Computed values

With r2SCAN+rVV10, we obtain for Co2IY2 (space group No. 194) a formation energy of -0.6 eV per atom.